DFT results

| Crystal | Symmetry | Functional | Computed band gap [eV] |
|---|---|---|---|
| AlCd₂LiSe₄ | I4̄ | PBEsol | 1.64 |
| La₄As₂O₄S₅ | P1 | HSE06 | 2.63 |